First-principles data

ZnTi(SO4)3 (space group R3c); r2SCAN meta-GGA; ΔH_f -1.78 eV/atom
Zr12Ta5C16O2 (space group P-3m1); r2SCAN meta-GGA; average volume per atom 12.4 A^3/atom
Ca2FeIr4Si3 (space group P-4m2); r2SCAN meta-GGA; Ir–Si nearest-neighbor distance 2.40 Å; Fe–Ir nearest-neighbor distance 2.43 Å; Ca–Ir nearest-neighbor distance 3.14 Å
ZnGeF6 (zinc hexafluorogermanate) (space group R-3); r²SCAN + SOC; r²SCAN bandgap including SOC 5.51 eV